compound; symmetry; functional; colour CIELAB (L*); colour CIELAB (a*); colour CIELAB (b*); colour CIELAB (C*)
tetragonal Pd2SrP2; No. 123; r2SCAN; 71; -5; 7; 9
tetragonal Cu2PtPd; No. 123; r2SCAN; 83; -1; 7; 7
tetragonal Pt3NiLa2P4; No. 115; r2SCAN; 72; -2; 2; 3
tetragonal Sn3InAg4Sr2; No. 115; r2SCAN; 76; 11; 12; 16
rhombohedral Sc2YN; No. 166; r2SCAN; 70; 7; 7; 10
orthorhombic Ga4CuPtY2; No. 38; r2SCAN; 78; 1; 4; 4
monoclinic Zn2Rh2Mg; No. 12; r2SCAN; 80; 0.00; 2; 2
tetragonal Mo2ThSi2C; No. 123; r2SCAN; 76; 7; 4; 8
ScMgIrPd; P4mm; r2SCAN; 82; 0.00; 17; 17
Mg4PdAgAu2; R-3m; r2SCAN; 89; -2; -2; 3
orthorhombic W2VNb; No. 71; r2SCAN; 80; 2; 2; 3
orthorhombic AlAgMg; No. 62; r2SCAN; 84; -2; -7; 7
monoclinic Zr2Te3; No. 12; r²SCAN+rVV10; 67; 1; 3; 3
orthorhombic GaCoY2; No. 38; r2SCAN; 79; 1; 6; 6
monoclinic Ti4CN; No. 14; r2SCAN; 73; 0.00; 0.00; 1
Y5TeS4; C2/m; r2SCAN; 79; 1; 36; 36